Computed values

We ran vdW-DF-cx on V3Al [P4/mmm, #123] (remark: doubtful: it includes the strain energy of another functional's geometry) and found that its energy relative to the P63/mmc phase is -64.69 meV per atom.